Computed values

Formula & Symmetry & Case & Functional & Remark & Result \\
\hline
Cu2WO4 & C2 & (100) surface & the study of adsorption in HSE06+D4 (starting from r2SCAN's structures) & - & E$_{ads}$ of CO (HSE06+D4) -1.23 eV; E$_{ads}$ of H$_2$O (HSE06+D4) -0.64 eV; ΔE$_{ad}$(CO) − ΔE$_{ad}$(H$_2$O) from D4-corrected HSE06 -0.59 eV \\
Zn$_3$CoSe$_4$(114) slab & P-4m2, tetragonal & - & the study of adsorption in HSE06+D4 (starting from r2SCAN's structures) & - & E$_{ads}$ of CO (HSE06+D4) -0.90 eV \\
LiCuHf2N2Se2 & P2/m & (10-1) surface, slab: large & the study of adsorption in HSE06+D4 (starting from r2SCAN's structures) & - & E$_{ads}$ of CO (HSE06+D4) -0.60 eV \\
Li$_4$Ba$_3$SrP$_4$(10-12) slab & P-3m1, trigonal & slab: large & the study of adsorption in HSE06+D4 (starting from r2SCAN's structures) & on one of two sides that nearly tie & E$_{ads}$ of CO (HSE06+D4) -1.04 eV \\